DFT results

Task: estimate the a learned potential, harmonic, at constant volume, on a structure that the potential relaxed and DFT didn't result for Sr2NiWO6 (space group I4/m).
Answer: harmonic heat capacity at 298 K by a learned potential 197 J/(mol K)

Q: What does r²SCAN give for Sn<sub>2</sub>OF<sub>5</sub> (space group C2/m)?
A: The isochoric heat capacity (50 K) is 42.4 J/(mol K), the isochoric heat capacity (100 K) is 90.4 J/(mol K), the isochoric heat capacity (200 K) is 140.8 J/(mol K), the isochoric heat capacity (298 K) is 165.6 J/(mol K), the isochoric heat capacity (600 K) is 189.6 J/(mol K) and the isochoric heat capacity (1000 K) is 196.0 J/(mol K).

Task: estimate the r²SCAN result for ordered LaPd<sub>2</sub>Ge<sub>1.5</sub>Si<sub>0.5</sub> (space group P-4m2).
Answer: energy above hull 15 meV/atom, cohesive energy 4.95 eV/atom, states at Fermi level 0.52 per eV per atom, unenhanced Sommerfeld coefficient 6.15 mJ/(mol K²) and density 8.21 g/cm³

Task: estimate the r²SCAN result for BaPt(SO<sub>4</sub>)<sub>2</sub> (space group C2/m).
Answer: vibrational entropy (50 K) 36 J/(mol K), vibrational entropy (100 K) 91 J/(mol K), vibrational entropy (200 K) 181 J/(mol K), vibrational entropy (298 K) 252 J/(mol K), vibrational entropy (600 K) 414 J/(mol K) and vibrational entropy (1000 K) 552 J/(mol K)

Q: What does PET-MAD, harmonic, at constant volume, on a structure that the potential relaxed and DFT didn't give for Zr2SiN4 (space group Pmma)?
A: The harmonic heat capacity at 298 K by a learned potential is 121.1 J/(mol K).

Task: estimate the r2SCAN+U result for Zn<sub>2</sub>Ni<sub>3</sub>O<sub>8</sub> (space group P6<sub>3</sub>mc).
Answer: vibrational entropy (50 K) 8 J/(mol K), vibrational entropy (100 K) 38 J/(mol K), vibrational entropy (200 K) 117 J/(mol K), vibrational entropy (298 K) 196 J/(mol K), vibrational entropy (600 K) 382 J/(mol K) and vibrational entropy (1000 K) 538 J/(mol K)

Task: estimate the r²SCAN result for Ta<sub>3</sub>Mn<sub>8</sub>Al (space group P3m1).
Answer: energy above hull 27 meV/atom, cohesive energy 4.54 eV/atom, states at Fermi level 0.57 per eV per atom, unenhanced Sommerfeld coefficient 16.1 mJ/(mol K²), density 10.2 g/cm³ and formation energy with spin-orbit coupling -0.105 eV/atom

Task: estimate the PBEsol+DMFT result for Ag2CuInS4 (space group I-42m) (-0.8% biaxial strain in the (001) plane).
Answer: electronic heat capacity coefficient γ 16.128 mJ/(mol K²)

Q: What does r²SCAN give for Pd2CuSn (space group Pmmn)?
A: The energy above hull is 10 meV/atom, the cohesive energy is 4.22 eV/atom, the states at Fermi level is 0.39 per eV per atom, the unenhanced Sommerfeld coefficient is 3.72 mJ/(mol K²), the density is 10.69 g/cm³ and the formation energy with spin-orbit coupling is -0.381 eV/atom.
In experiments on Pd2CuSn (cabriite, Pmmm), the density is 10.7 g/cm³ (calculated from measured cell, X-ray).

Task: estimate the r2SCAN+rVV10 result for Sr<sub>3</sub>GaP<sub>3</sub> (space group Cmce).
Answer: vibrational entropy (50 K) 25.2 J/(mol K), vibrational entropy (100 K) 81.9 J/(mol K), vibrational entropy (200 K) 174.3 J/(mol K), vibrational entropy (298 K) 238.0 J/(mol K), vibrational entropy (600 K) 355.6 J/(mol K) and vibrational entropy (1000 K) 443.8 J/(mol K)

Q: What does r²SCAN give for Pd<sub>3</sub>PtSb (space group C2/m)?
A: The energy above hull is 56 meV/atom, the cohesive energy is 4.39 eV/atom, the states at Fermi level is 0.47 per eV per atom, the unenhanced Sommerfeld coefficient is 5.60 mJ/(mol K²), the density is 12.87 g/cm³ and the formation energy with spin-orbit coupling is -0.270 eV/atom.

Task: estimate the r2SCAN+U+rVV10 result for NiGa<sub>2</sub>Cl<sub>8</sub> (space group C2/c).
Answer: vibrational entropy (50 K) 54 J/(mol K), vibrational entropy (100 K) 141 J/(mol K), vibrational entropy (200 K) 278 J/(mol K), vibrational entropy (298 K) 375 J/(mol K), vibrational entropy (600 K) 558 J/(mol K) and vibrational entropy (1000 K) 696 J/(mol K)

Task: estimate the r²SCAN result for Ba<sub>6</sub>Pd<sub>3</sub>O (space group Cmc2<sub>1</sub>).
Answer: energy above hull 58 meV/atom, cohesive energy 3.62 eV/atom, states at Fermi level 0.67 per eV per atom, unenhanced Sommerfeld coefficient 15.9 mJ/(mol K²) and density 5.19 g/cm³

Task: estimate the r²SCAN result for Li<sub>2</sub>CeSbSe<sub>4</sub> (space group I-4m2).
Answer: energy above hull 21 meV/atom, cohesive energy 3.78 eV/atom, states at Fermi level 0.33 per eV per atom, unenhanced Sommerfeld coefficient 6.24 mJ/(mol K²), density 5.02 g/cm³ and formation energy with spin-orbit coupling -1.299 eV/atom

Task: estimate the r2SCAN+U result for Mn<sub>2</sub>F<sub>5</sub> (space group C2/c).
Answer: energy above hull 47 meV/atom, states at Fermi level 0.10 per eV per atom, unenhanced Sommerfeld coefficient 1.61 mJ/(mol K²) and density 4.37 g/cm³
Experiment gives Mn2F5 (phase not stated) a density of 3.86 g/cm³ (powder, directly measured, not X-ray).

Q: What does PET-OMAD-S (machine-learned potential) give for ordered Sc<sub>0.5</sub>Al<sub>0.5</sub>N (space group P4/nmm)?
A: The entropy at 298.15 K is 28.60 J/(mol K).

Task: estimate the r2SCAN+rVV10 result for a-Ge<sub>17</sub>Se<sub>38</sub>Te<sub>45</sub> (remark: a learned potential made the glass).
Answer: vibrational entropy at 300 K 5.48 k_B per atom and zero-point energy 22.7 meV/atom

Q: What does r²SCAN give for monoclinic wolframite-type CuWO4 (space group P2/c)?
A: The isochoric heat capacity (50 K) is 16.8 J/(mol K), the isochoric heat capacity (100 K) is 45.6 J/(mol K), the isochoric heat capacity (200 K) is 87.6 J/(mol K), the isochoric heat capacity (298 K) is 111.0 J/(mol K), the isochoric heat capacity (600 K) is 136.8 J/(mol K) and the isochoric heat capacity (1000 K) is 144.6 J/(mol K).

Task: estimate the PBEsol+DMFT result for Ru3IrCo3 (space group R3m).
Answer: electronic heat capacity coefficient γ 43.561 mJ/(mol K²)

Task: estimate the r2SCAN+rVV10 result for CuHg<sub>2</sub>GaSe<sub>4</sub> (space group I-42m).
Answer: isochoric heat capacity (50 K) 87.2 J/(mol K), isochoric heat capacity (100 K) 146.4 J/(mol K), isochoric heat capacity (200 K) 182.4 J/(mol K), isochoric heat capacity (298 K) 192.0 J/(mol K), isochoric heat capacity (600 K) 197.6 J/(mol K) and isochoric heat capacity (1000 K) 199.2 J/(mol K)

Q: What does PBEsol+DMFT give for a freestanding sheet of cobalt(II) selenide (CoSe) (bilayer, parallel stacking, Se above a hollow site)?
A: The electronic heat capacity coefficient γ is 6.322 mJ/(mol K²).

Q: What does r²SCAN give for Zr<sub>3</sub>Mn<sub>2</sub>Al (space group P4/mmm)?
A: The energy above hull is 112 meV/atom, the cohesive energy is 4.70 eV/atom, the states at Fermi level is 0.67 per eV per atom, the unenhanced Sommerfeld coefficient is 9.42 mJ/(mol K²) and the density is 5.97 g/cm³.

Q: What does r2SCAN+rVV10 give for Tl2Cu2I5 (space group C2/m)?
A: The energy above hull is 96 meV/atom, the cohesive energy is 2.59 eV/atom, the states at Fermi level is 0.72 per eV per atom, the unenhanced Sommerfeld coefficient is 15.21 mJ/(mol K²), the density is 6.07 g/cm³ and the formation energy with spin-orbit coupling is -0.310 eV/atom.

Q: What does r²SCAN give for Mg3In5 (space group I4/mmm)?
A: The energy above hull is 17 meV/atom, the cohesive energy is 2.24 eV/atom, the states at Fermi level is 0.36 per eV per atom, the unenhanced Sommerfeld coefficient is 6.88 mJ/(mol K²) and the density is 5.71 g/cm³.

Q: What does r²SCAN give for Nb<sub>4</sub>PdIn (space group Cmmm)?
A: The energy above hull is 0.0 meV/atom, the cohesive energy is 5.59 eV/atom, the states at Fermi level is 0.60 per eV per atom, the unenhanced Sommerfeld coefficient is 8.46 mJ/(mol K²) and the density is 9.19 g/cm³.

Q: What does PBEsol+DMFT give for NiAgGa4 (space group P4/mmm)?
A: The electronic heat capacity coefficient γ is 5.232 mJ/(mol K²).

Q: What does r²SCAN give for ScRhIn (space group P-62m)?
A: The energy above hull is 68 meV/atom, the cohesive energy is 4.72 eV/atom, the states at Fermi level is 0.63 per eV per atom, the unenhanced Sommerfeld coefficient is 4.47 mJ/(mol K²) and the density is 7.82 g/cm³.

Q: What does r²SCAN give for MnPd<sub>14</sub>Ge (space group Amm2)?
A: The energy above hull is 55 meV/atom, the cohesive energy is 4.19 eV/atom, the states at Fermi level is 1.23 per eV per atom, the unenhanced Sommerfeld coefficient is 46.6 mJ/(mol K²) and the density is 11.26 g/cm³.

Task: estimate the r²SCAN result for BaNiZn<sub>2</sub>Ga (space group P4/mmm).
Answer: energy above hull 75 meV/atom, cohesive energy 2.77 eV/atom, states at Fermi level 0.53 per eV per atom, unenhanced Sommerfeld coefficient 6.25 mJ/(mol K²) and density 6.29 g/cm³

Task: estimate the r²SCAN result for MgSe (space group Pmmn).
Answer: lowest optical phonon at the zone centre (negative if imaginary) 41.14 cm⁻¹, mean linear thermal expansion coefficient at 300 K 3.692 10⁻⁶/K, mean Grüneisen parameter at 300 K 0.268, heat capacity at constant pressure at 300 K 45.92 J/(mol K) and entropy at 298.15 K 66.38 J/(mol K)
In experiments on MgSe (phase not stated), the standard entropy is 62.8 J/(mol K) (298 K). In experiments on MgSe (rock salt, Fm-3m), the heat capacity is 47.98 J/(mol K) (298 K).

Q: What does r²SCAN give for Y2InPb3 (space group Cmmm)?
A: The energy above hull is 10 meV/atom, the cohesive energy is 3.71 eV/atom, the states at Fermi level is 0.45 per eV per atom, the unenhanced Sommerfeld coefficient is 6.30 mJ/(mol K²), the density is 9.19 g/cm³ and the formation energy with spin-orbit coupling is -0.542 eV/atom.

Q: What does r²SCAN give for Ca<sub>2</sub>MgRh<sub>2</sub>In<sub>3</sub> (space group Cm)?
A: The energy above hull is 12 meV/atom, the cohesive energy is 3.58 eV/atom, the states at Fermi level is 0.45 per eV per atom, the unenhanced Sommerfeld coefficient is 8.48 mJ/(mol K²) and the density is 6.13 g/cm³.